Simulation summary

r²SCAN+rVV10 predicts that AsBi3Ca6 (No. 14) has a conduction-band effective mass along b of 0.16 m_0, an electron effective mass along c of 0.16 m_0 and an effective electron mass along a* of 0.19 m_0. r²SCAN+rVV10 predicts that C8H8DyNO9 (No. 2) has an EFG V_zz (N) of -3.10 ×10²¹ V/m², an EFG asymmetry (N) of 0.88, an absolute value of eQV_zz/h at the nitrogen nucleus of 1.53 MHz and a maximum nitrogen nuclear quadrupole resonance (NQR) frequency of 1.49 MHz. r²SCAN+rVV10 with HSE06 band edges gives a Se self-interstitial (Se_i) in ordered CdTe0.25Se0.75 (No. 215) (defect formation energy minimized over growth conditions) a defect formation energy E^f for a mid-gap Fermi level of 1.65 eV. r2SCAN meta-GGA predicts that EuMoO6Sr2 (No. 14) has an elastic shear modulus of 56.8 GPa, an E of 148 GPa, a ν of 0.31, a crystallographic density D_x of 6.00 g/cm3, an inverse volume compressibility of 128 GPa and a universal anisotropy index A^U of 0.26. r²SCAN+rVV10 gives CH5PO3N2 (P-1) an elastic shear modulus of 14.7 GPa, an E of 37.1 GPa, a ν of 0.26, a crystallographic density D_x of 1.99 g/cm3, an inverse volume compressibility of 15.5 GPa and a universal anisotropy index A^U of 6.6. r²SCAN+rVV10 gives ClFRa (No. 129) an ab-plane hole mass of 3.4 m_0 and a m_h* along c of 1.7 m_0. HSE06 hybrid DFT predicts that TlSr2RuO6 (P21/c) has a calculated electronic band gap of 2.1 eV. r2SCAN meta-GGA gives AuGa5Sc6 (No. 65) an absorptive part of the interband relative permittivity at 3 eV of 15 and an absorptive part of the interband relative permittivity at 5 eV of 8.9. PET-OMat-S (machine-learned potential) predicts that Au5CaZn (No. 119) has an incompressibility of 100 GPa. rev-vdW-DF2 predicts that Te5Zr (No. 63) has a V/N of 34 Å^3/atom. HSE06 hybrid DFT predicts that Ge6HfV6 (No. 191) has a calculated electronic band gap of 0.0 eV. DFT (PBEsol) gives ordered Ga0.25Al0.75As (No. 215) (+1.5% (001) biaxial strain) a lowest zone-center optical phonon frequency (negative if imaginary) of 81.30 1/cm, a mean κ_lat (T = 300 K) of 38.01 W/m·K, a κ_L (⊥ c, 300 K) of 38.38 W/m·K, a c-axis lattice thermal conductivity at 300 K of 37.27 W/m·K and an average lattice thermal conductivity of the isotopically pure crystal at 300 K of 38.38 W/m·K. r2SCAN meta-GGA gives CoNi7 (Fm-3m) an elastic shear modulus of 109 GPa and an E of 280 GPa. HSE06 hybrid DFT gives the Ca-Mg pair (Ca_Al–Mg_Al) in AlN an association energy for Ca_Al^{+} + Mg_Al^{0} -> (Ca_Al–Mg_Al)^{+} (energy cost of separating the pair) of 0.43 eV, an association energy for Ca_Al^{0} + Mg_Al^{0} -> (Ca_Al–Mg_Al)^{0} (energy cost of separating the pair) of 0.53 eV, an association energy for Ca_Al^{0} + Mg_Al^{-} -> (Ca_Al–Mg_Al)^{-} (energy cost of separating the pair) of 0.29 eV and an association energy for Ca_Al^{-} + Mg_Al^{-} -> (Ca_Al–Mg_Al)^{2-} (energy cost of separating the pair) of -0.60 eV. r²SCAN+rVV10 predicts that Sr2GaGeP (P21/m) has a 44 component of the elastic stiffness tensor in Voigt notation of 25.2 GPa, a 55 component of the elastic stiffness tensor in Voigt notation of 17.0 GPa, a 66 component of the elastic stiffness tensor in Voigt notation of 24.0 GPa, a 15 component of the elastic stiffness tensor in Voigt notation of 4.7 GPa, a 25 component of the elastic stiffness tensor in Voigt notation of -0.9 GPa and a 35 component of the elastic stiffness tensor in Voigt notation of 3.6 GPa. r2SCAN meta-GGA predicts that CMg2SSc6 (No. 225) has a N_3d(E_F) of Sc in states/(eV·Sc atom) of 1.02, a N_2p(E_F) of C in states/(eV·C atom) of 0.035 and a N_3p(E_F) of S in states/(eV·S atom) of 0.015. r2SCAN meta-GGA predicts that Cr3CsSe3 (No. 176) has an E_hull of 0.0 meV/atom, a cohesive energy (E_coh) of 3.55 eV/atom and a crystallographic density D_x of 4.77 g/cm3. r²SCAN+rVV10 predicts that Rb3Pu2TiSe6 (C2/m) has a spontaneous magnetization of 0.36 T. BEEF-vdW gives GePbSn2 (No. 122) a DOS within ~0.2 eV of E_F of 0.159 states/eV per atom. r2SCAN meta-GGA predicts that Ba4CaZn (No. 123) has an incompressibility of 12 GPa. r2SCAN meta-GGA gives a (010)-oriented Ge2LiN3 surface (No. 36) (LiGe2N2 termination above N) a surface formation energy of 1.6 J m⁻². r²SCAN+rVV10 predicts that Im-3m Na(110) on Pm-3m CoAl(111), fit 4 has a separation work of 1.52 J m⁻², a d_min (film–substrate) of 2.64 Å and a work function of Na minus that of CoAl of -1.53 eV. r²SCAN+U gives CrMoO6Sn (No. 102) (evaluated at temperature T = 300 K) an a-axis lattice thermal conductivity of a single 100 nm grain of 11 W/m·K, a lattice thermal conductivity along the b axis within a single 100 nm grain of 11 W/m·K and a lattice thermal conductivity along the c axis within a single 100 nm grain of 11 W/m·K. TM predicts that Mo3Ta4 (No. 12) (remark: doubtful: it includes the strain energy of another functional's geometry) has a formation enthalpy of -0.2 eV/atom.